Simulation summary

formula, space group, case, functional, result
gamma-Si3N4, Fd-3m, -1.6% uniaxial strain along [110], PET-OMAD-S (machine-learned potential), E(ε) − E(0) 4.156 meV atom⁻¹; applied uniaxial stress (σ > 0 for tension) -10.12 GPa
potassium sodium titanium telluride (K₂Na₂TiTe₄), "C222, no. 21", "under biaxial strain of +2% in the (100) plane, other dimensions fixed", MACE-MPA-0+D3(BJ) (machine-learned potential), E(ε) − E(0) 2.581 meV atom⁻¹; avg. in-plane stress (+ = tension) 0.509 GPa
weberite-type Ag₂O₇Te₂, -, (001)-plane biaxial strain: -0.75%, PBEsol, E(ε) − E(0) 0.999 meV atom⁻¹; avg. in-plane stress (+ = tension) -1.528 GPa
hexagonal Gd₂O₃, -, "under biaxial strain of +1.5% in the (101̄0) plane, other dimensions fixed", rigid-ion Morse (force field), E(ε) − E(0) 4.018 meV atom⁻¹; avg. in-plane stress (+ = tension) 2.789 GPa
Si3Ge2Sn, I-4m2, -1.2% uniaxial strain along [001], LDA, E(ε) − E(0) 0.954 meV atom⁻¹; applied uniaxial stress (σ > 0 for tension) -1.099 GPa
zinc blende AlAs, "F4̄3m, no. 216", (110)-plane biaxial strain: -0.75%, rSCAN, E(ε) − E(0) 1.356 meV atom⁻¹; avg. in-plane stress (+ = tension) -1.232 GPa
B-type O₃Sc₂, -, uniaxial strain ε = +0.75% along [001], r²SCAN, E(ε) − E(0) 0.610 meV atom⁻¹; applied uniaxial stress (σ > 0 for tension) 2.327 GPa
S₅TeTiW₂, "Cm, no. 8", (001)-plane biaxial strain: +0.5%, PET-OMat-S+D3(BJ) (machine-learned potential), E(ε) − E(0) 0.322 meV atom⁻¹; avg. in-plane stress (+ = tension) 0.524 GPa
Co₂NiAl₅ intermetallic, "I4mm, no. 107", uniaxial strain ε = +2.4% along [100], EAM (force field), E(ε) − E(0) 4.395 meV atom⁻¹; applied uniaxial stress (σ > 0 for tension) 4.719 GPa
ordered Zn₀.₂Cd₀.₈S₀.₈Se₀.₂, "P1, no. 1", "uniaxial strain ∥ [010]: -1.5%, transverse dimensions constant", r²SCAN, E(ε) − E(0) 1.977 meV atom⁻¹; applied uniaxial stress (σ > 0 for tension) -1.428 GPa
Cu₂GeMgTe₄, "I4̄2m, no. 121", (001)-plane biaxial strain: +4.5%, MACE-MPA-0 (machine-learned potential), E(ε) − E(0) 17.26 meV atom⁻¹; avg. in-plane stress (+ = tension) 2.023 GPa
zircon-type LuO₄V, "I4₁/amd, no. 141", uniaxial strain ε = -1.2% along [001], r2SCAN+D3(BJ)-ATM+SOC, E(ε) − E(0) 1.624 meV atom⁻¹; applied uniaxial stress (σ > 0 for tension) -3.462 GPa
Ruddlesden-Popper Ca₃O₇Ti₂, -, (001)-plane biaxial strain: +1.5%, PET-OMAD-S (machine-learned potential), E(ε) − E(0) 4.151 meV atom⁻¹; avg. in-plane stress (+ = tension) 3.667 GPa
TiRuAl₅ intermetallic, "P4/mmm, no. 123", (001)-plane biaxial strain: -3%, PET-OMAD-S (machine-learned potential), E(ε) − E(0) 17.54 meV atom⁻¹; avg. in-plane stress (+ = tension) -6.312 GPa
Al₆As₃GaP₄, "R3m, no. 160", (112̄0)-plane biaxial strain: -1%, PBEsol, E(ε) − E(0) 2.201 meV atom⁻¹; avg. in-plane stress (+ = tension) -1.657 GPa
weberite-type La₃O₇Ta, "Cmcm, no. 63", "uniaxial strain ∥ [100]: +1%, transverse dimensions constant", r2SCAN+D3(BJ)+SOC, E(ε) − E(0) 1.225 meV atom⁻¹; applied uniaxial stress (σ > 0 for tension) 2.624 GPa